Compound	Space group	System	Functional	Remark	Result
AgBaScSe3	P2_1/m, monoclinic	v_Sc center	r2SCAN+rVV10 with HSE06 band edges	-	charge-state transition level (2−/3−) referenced to the VBM 0.82 eV; charge-state transition level (2−/3−) under the CBM 0.59 eV
alpha-quartz germanium dioxide	-	Si_Ge-v_Ge complex	PBE0	the host may rearrange around Si_Ge–v_Ge(-2); Si_Ge–v_Ge(-4) may not be converged; Si_Ge–v_Ge can rearrange into a lower defect	charge-state transition level (2−/4−) referenced to the VBM 5.09 eV
monoclinic zirconia	-	Cl_O-La_Zr complex	DFT-r2SCAN	-	charge-state transition level (4+/2+) referenced to the VBM -0.16 eV; charge-state transition level (2+/0) referenced to the VBM -0.01 eV; charge-state transition level (0/−) referenced to the VBM 4.11 eV
BaNbO6Sb	P-31c, trigonal	H_i center	r2SCAN with HSE06 band edges	further charges may be stable	charge-state transition level (+/0) referenced to the VBM 3.55 eV; charge-state transition level (+/0) under the CBM 0.65 eV